{"compound": "IrLa2O6Zn", "space_group": "P21/c, #14", "method": "r²SCAN", "mean atoms-in-molecules (AIM) basin volume for La [Å3]": 17.5, "mean atoms-in-molecules (AIM) basin volume for Zn [Å3]": 8.3, "mean atoms-in-molecules (AIM) basin volume for Ir [Å3]": 12.0, "mean atoms-in-molecules (AIM) basin volume for O [Å3]": 11.8}
{"compound": "C2GeNb3", "space_group": "P63/mmc, #194", "method": "r²SCAN", "g(EF) [per eV per atom]": 0.46}
{"compound": "Ba2InSbTe5", "space_group": "Cmc21, #36", "method": "r²SCAN+rVV10", "elastic modulus c11 [GPa]": 65.4, "elastic modulus c12 [GPa]": 19.4, "elastic modulus c13 [GPa]": 30.0, "elastic modulus c22 [GPa]": 48.7, "elastic modulus c23 [GPa]": 21.9, "elastic modulus c33 [GPa]": 47.8}
{"compound": "BaS4SrTi", "space_group": "I4mm, #107", "method": "GGA-PBEsol", "volume [Å³ per atom]": 24}
{"compound": "Ag2GeHgO4", "space_group": "Fmm2, #42", "method": "r²SCAN with spin–orbit coupling", "remark": "The undoped crystal's own electrons and holes change the coefficient by 10 μV/K or more up to 10²¹ per cm³ at 300 K, up to 10²¹ at 600 K and up to 10²¹ at 900 K, and the second set's often at heavier doping and lower temperature too. Those values, of which some even have their sign reversed, hang on the overlap, and on giving electrons and holes the same relaxation time. r2SCAN can close a real gap. HSE06 gives these bands a gap of 0.81 eV", "Seebeck coefficient S (undoped, DOS scattering, 300 K) [uV/K]": -51, "Seebeck coefficient S (undoped, DOS scattering, 600 K) [uV/K]": -42, "Seebeck coefficient S (undoped, DOS scattering, 900 K) [uV/K]": -43}
{"compound": "C2GeSi", "space_group": "P-6m2, #187", "system": "at 3 GPa", "method": "r²SCAN+D3(BJ)", "volumetric change [%]": -7.934}
{"compound": "film of RuO2(100) [P42/mnm] on FeP2(010) [Pnnm]", "method": "r²SCAN+rVV10", "remark": "this method failed a lab check: work of separation", "work of separation (WoS) [J/m²]": 2.18}
{"compound": "Rb3U3ZrS8", "space_group": "R-3m", "method": "HSE", "computed band gap Eg [eV]": 0.0}